First-principles data

According to AMSET (on r2SCAN's bands), monoclinic barium orthothiophosphate (P2₁/c) has a μ_n (photodiode) of 13.4 cm2/V·s and a mobility μ_p of holes in the photodiode material of 5.3 cm2/V·s.